{"compound": "ferroelectric NbLiO3", "space_group": "R3c", "method": "PET-OMAD-S (machine-learned potential)", "unit cell volume (hexagonal axes, Z = 6) [Å³]": 315.5}
{"compound": "AlWS4", "space_group": "Cmmm", "method": "SevenNet-l3i5 (machine-learned potential)", "unit cell volume [Å³]": 232.3, "number of formula units Z": 2}
{"compound": "Zn2Ge", "space_group": "Fm-3m", "method": "MS0", "cell volume V (Z = 4) [Å³]": 210.0}
{"compound": "Li2NaBrI2", "space_group": "I4/mmm", "method": "r2SCAN meta-GGA", "cell volume V (Z = 2) [Å³]": 325.3, "volume per atom [Å³]": 27.11}